Simulation summary

With r2SCAN+D3(BJ), we obtain for C6H2B2Cl2Se4 (space group P-1) (-3% biaxial strain in the (001) plane) a largest Se–ligand distance in the first coordination shell of 1.927 Å.